{"formula": "(XeF₂)(N₂O₄)", "sg": "P1̄, no. 2", "xc": "r2SCAN, with a whole hole", "absorption cross-section at the first N K-edge peak with a full core hole [Mb]": 6.583, "N K-edge first-peak energy with a full core hole [eV]": 403.39, "energy of the first inflection in the nitrogen K-edge XANES in the full core-hole (FCH) approximation [eV]": 402.9, "photon energy of the most intense N 1s NEXAFS resonance with a full core hole [eV]": 403.4}